{"formula": "junction between SrTiO3 and NaNbO3, (001) orientation, at the in-plane lattice constant of KTaO3", "xc": "a dielectric-dependent hybrid+SOC", "remark": "this method failed a lab check: barrier for electrons", "barrier height for electrons going from SrTiO3 to NaNbO3 [eV]": -0.342}